## Cu3Ir (Pm-3m)
RPBE results
remark: doubtful: it includes the strain energy of another functional's geometry
energy of mixing from Ir and Cu in the Fm-3m structure: 124.9 meV/atom